When D022 NbGa$_3$ (001) on top of cubic SrO (100), lattice match 2 is calculated with r2SCAN+rVV10 (remark: this method failed a lab check: work of separation), the ideal work of separation is 0.816 J/m2. We ran r2SCAN with HSE06 band edges on Se vacancy in GeIrSe [P21] (site 2a at 0.15 0.75 0.62, in the growth that favours it most) (remark: further charges may be stable) and found that its formation energy (E$_F$ = E$_g$/2) is 2.24 eV. When Al on S's site in SrAl2S4 [Fddd] (site 32h at 0.0 0.25 0.67, in the growth that favours it most) is calculated with r2SCAN with HSE06 band edges (remark: further charges may be stable), the formation energy (E$_F$ = E$_g$/2) is 3.44 eV. When titanite-type CaGe$_2$O$_5$ [C2/c, no. 15] is calculated with DD-RSH-CAM, the theoretical direct band gap is 6.546 eV. We ran r2SCAN+rVV10 on Sn$_2$GeO$_6$ [P4$_2$22, no. 93] and found that its crystallographic density D$_x$ is 5.95 g/cm^3 and its atomization energy per atom is 4.85 eV/atom. We ran DFT-r2SCAN on PZT 75/25 [P1, no. 1] and found that its effective mass of electrons is 2.40 m_0. When AuAl5Te8 [P-42m] (at 600 kelvin) is calculated with r2SCAN+rVV10, the frequency at which the normalised accumulated lattice thermal conductivity reaches 50% is 53 cm^-1 and the frequency at which the normalised accumulated lattice thermal conductivity reaches 90% is 244 cm^-1. When SrSiAs2 [I-42d] is calculated with HSE06+D3, the heat of formation is -0.74 eV/atom.